First-principles data

Lu2TiAlO6 in I4/m by PBEsol (remark: another spin order may be lower) → total magnetic moment 0.89 μB per formula unit
Eu3Ir4Ge4 in I-43m by r2SCAN → total magnetic moment 0.00 μB per formula unit
Lu3BC3 in Cmcm by r2SCAN → total magnetic moment 0.00 μB per formula unit
Fe4GaAl3 in Pmmm by r2SCAN → total magnetic moment 0.00 μB per formula unit
Dy3Cu3Sb4 in I-43d by r2SCAN (remark: 4f moments left out) → total magnetic moment 0.00 μB per formula unit
Cr2TiSe4 in C2/m by r2SCAN → total magnetic moment 8.00 μB per formula unit
MnFe2Ga3 in Cmmm by HSE06 → total magnetic moment 0.00 μB per formula unit
As2S5 in Fdd2 by r2SCAN → total magnetic moment 0.00 μB per formula unit
K4ZnP2 in R-3m by r2SCAN → total magnetic moment 0.00 μB per formula unit
LaSb3Se6 in P21/m by HSE06 → total magnetic moment 0.00 μB per formula unit
Gd3FeO6 in Cmc21 by r2SCAN+U (remark: the magnetic order is undecided) → total magnetic moment 9.0 μB per formula unit
NiBBi in P-1 by r2SCAN+rVV10 → total magnetic moment 0.00 μB per formula unit
LaTaN3 in P21/c by r2SCAN → total magnetic moment 0.00 μB per formula unit
Hg2Nb2O7 in Fd-3m by r2SCAN → total magnetic moment 0.00 μB per formula unit
BiVTe4 in Pmn21 by LDA (remark: another spin order may be lower) → total magnetic moment 0.94 μB per formula unit
PbTa2O6 in Amm2 by r2SCAN → total magnetic moment 0.00 μB per formula unit
MnTiSe3 in P21/m by r2SCAN+rVV10 → total magnetic moment 0.00 μB per formula unit
Sc5Sb in P-62m by r2SCAN → total magnetic moment 1.03 μB per formula unit
K2Au3Ge5 in Ibam by PBE → total magnetic moment 0.00 μB per formula unit
ScAlO3 in P63/mmc by HSE06 → total magnetic moment 0.00 μB per formula unit
δ-TiN by vdW-DF3-opt2 → total magnetic moment 0.00 μB per formula unit
TiAu5 in Cmmm by r2SCAN (remark: another spin order may be lower) → total magnetic moment 1.04 μB per formula unit
NaHS4 in P-1 by r2SCAN+rVV10 → total magnetic moment 0.00 μB per formula unit
Ti2Cd2N in P-3m1 by r2SCAN → total magnetic moment 0.00 μB per formula unit
SrZn3Al2 in Pnma by r2SCAN → total magnetic moment 0.00 μB per formula unit
GeSb2O6 in P312 by r2SCAN+D4 → total magnetic moment 0.00 μB per formula unit
Fr3Co2Br8 in R-3m by r2SCAN+U+rVV10 → total magnetic moment 5.00 μB per formula unit
YMg2O2(PO4) in Cmc21 by r2SCAN+rVV10 → total magnetic moment 0.00 μB per formula unit
BaZn2As2 in Pnma by HSE06+D3 → total magnetic moment 0.00 μB per formula unit
La2MgPd2 in P4/mbm by r2SCAN → total magnetic moment 0.00 μB per formula unit
hexagonal MnCoGe in P63/mmc by r2SCAN → total magnetic moment 4.33 μB per formula unit
Na3VS4 in P-43n by r2SCAN+rVV10 → total magnetic moment 0.00 μB per formula unit